DFT results

crystal & symmetry & method & valence-band separation E$_{v1}$ − E$_{v2}$ within the VBM spin channel [eV] \\
\hline
TlPuH$_2$Br$_8$ & P$\bar{1}$ & r2SCAN+rVV10 & 0.17 \\
CoV$_2$O$_6$ & Amm2 & r2SCAN+U & 0.24 \\